## RbInH3 (space group Pm-3m)
PBEsol results
formation energy: -0.03 eV per atom